First-principles data

According to DFT-r2SCAN, InIrZr (P-62m) has a bulk modulus B0 of 161 GPa. At the DFT-r2SCAN level, Mg₂Ge₂AsP₃ (C2) shows a bulk modulus B0 of 68 GPa. At the DFT-r2SCAN level, SnCoS (Pmn2₁) shows a bulk modulus B0 of 117 GPa. According to DFT-r2SCAN, Bi₂Ir₅RhTi₂Hf₄Sb₄ (P-4m2) has a bulk modulus B0 of 159 GPa.